Calculated properties

At the DFT (r2SCAN) level, hexagonal MgCrB4 (space group P6/mmm, #191) shows a unit-cell volume (6 atoms) of 52.38 Å³ and a volume per atom of 8.730 Å³.
According to MACE-MPA-0 (machine-learned potential), cubic BaSrLaFeO6 (space group F-43m, #216) (remark: not the ground state) has a unit cell volume of 597.2 Å³ and a number of formula units Z of 4.
According to r²SCAN+U, trigonal ZnCoPuO6 (space group P-31c, #163) has a cell volume of 197.1 Å³, a number of formula units Z of 2 and a volume per atom of 10.95 Å³.
According to r²SCAN+rVV10, monoclinic Ba6PdS5 (space group C2/m, #12) has a unit cell volume of 786.5 Å³, a number of formula units Z of 2 and a volume per atom of 32.77 Å³.
According to DFT (r2SCAN), Cs2Cu3SnF12 (space group P21/c) has a unit cell volume (Z = 2) of 589.7 Å³.
At the DFT (LDA) level, rhombohedral SiCl3 (space group R-3, #148) shows a unit-cell volume (hexagonal axes, Z = 6) of 610.0 Å³ and a volume per atom of 25.42 Å³.
According to DFT (r2SCAN), TiCuSi2 (space group I4/mmm) has a cell volume V (16 atoms) of 219.4 Å³ and a volume per atom of 13.71 Å³.
At the DFT (r2SCAN) level, tetragonal Hf2NiAg3 (space group P4mm, #99) shows a volume of the unit cell (Z = 1) of 103.6 Å³ and a volume per atom of 17.26 Å³.
At the DFT (r2SCAN) level, monoclinic Mn6Fe7 (space group C2/m, #12) shows a conventional cell volume of 324.5 Å³ and a number of formula units Z of 2.
According to DFT (PBEsol), LaI (space group P63/mmc) has a unit-cell volume of 125.0 Å³ and a number of atoms in the cell of 4.
At the r²SCAN0 level, weberite-type Dy3TaO7 (space group C222_1, #20) shows a unit cell volume of 576.0 Å³, a number of atoms in the cell of 44 and a volume per atom of 13.09 Å³.
At the HSEsol level, SrPdF6 (space group Fm-3m) shows a unit-cell volume of 617.5 Å³ and a number of formula units Z of 4.
According to DFT (PBEsol), monoclinic HfTiNbN3 (space group C2, #5) has a volume of the unit cell of 125.3 Å³ and a number of atoms in the cell of 12.
According to PBE+D3(BJ), monoclinic VPtTe4 (space group C2/m, #12) has a unit cell volume (12 atoms) of 294.5 Å³ and a volume per atom of 24.54 Å³.
According to r²SCAN+U, monoclinic Ba3CdCo2O6 (space group C2, #5) has a volume of the unit cell of 851.0 Å³ and a number of atoms in the cell of 48.
At the DFT (r2SCAN) level, orthorhombic La2PtNiZn4 (space group Amm2, #38) shows a unit cell volume of 310.1 Å³, a number of atoms in the cell of 16 and a volume per atom of 19.38 Å³.
At the DFT (r2SCAN) level, orthorhombic MgRhB4 (space group Cmmm, #65) shows a volume of the conventional unit cell (Z = 4) of 225.4 Å³ and a volume per atom of 9.390 Å³.
According to PET-OMat-S (machine-learned potential), IrCuNiAl3 (space group P4mm) has a volume of the unit cell of 78.10 Å³ and a number of formula units Z of 1.
At the DFT (PBEsol) level, orthorhombic FeCoPdNi (space group Pmmm, #47) shows a conventional cell volume of 47.10 Å³ and a number of formula units Z of 1.
At the DFT (PBE) level, hexagonal Cd3BiPAs2 (space group P-6m2, #187) shows a unit cell volume of 219.5 Å³ and a number of atoms in the cell of 7.
According to DFT (PBEsol), tetragonal ZrWFe2 (space group P4/mmm, #123) has a cell volume V of 57.06 Å³, a number of atoms in the cell of 4 and a volume per atom of 14.27 Å³.
At the DFT (r2SCAN) level, KEuMn2O6 (space group P4/mmm) shows a volume of the unit cell of 107.0 Å³ and a number of atoms in the cell of 10.
According to EAM (force field), tetragonal Ti5WCo4 (space group P4/mmm, #123) has a volume of the unit cell (Z = 1) of 147.8 Å³.
According to DFT (PBEsol), cubic ZrRhNiIn (space group F-43m, #216) has a volume of the unit cell of 256.2 Å³, a number of formula units Z of 4 and a volume per atom of 16.01 Å³.
At the PET-MAD-S 1.6 (machine-learned potential) level, chalcopyrite AgAlS2 (space group I-42d) shows a unit cell volume (16 atoms) of 340.4 Å³ and a volume per atom of 21.28 Å³.
At the DFT (PBEsol) level, delta-WN (space group P-6m2, #187) shows a unit cell volume (Z = 1) of 20.15 Å³.
According to hybrid DFT (HSE06), hexagonal LaAuO2 (space group P6_3/mmc, #194) has a volume of the unit cell of 154.6 Å³ and a number of formula units Z of 2.
At the r²SCAN+rVV10 level, RbDyGe2I8 (space group P-1) shows a cell volume of 484.8 Å³ and a number of atoms in the cell of 12.
At the DFT (r2SCAN) level, rhombohedral BAsO3 (space group R3, #146) shows a cell volume V (hexagonal axes) of 872.1 Å³ and a number of formula units Z of 9.
According to MACE-MPA-0 (machine-learned potential), cubic Sr2LaFeO6 (space group Fm-3m, #225) (remark: not the ground state) has a conventional cell volume (Z = 4) of 581.5 Å³ and a volume per atom of 14.54 Å³.
According to DFT (r2SCAN), Nb5SiB2 (space group I4/mcm) has a cell volume (32 atoms) of 454.4 Å³ and a volume per atom of 14.20 Å³.
At the DFT (r2SCAN) level, TiV2O7 (space group C2) shows a unit cell volume of 267.0 Å³ and a number of formula units Z of 2.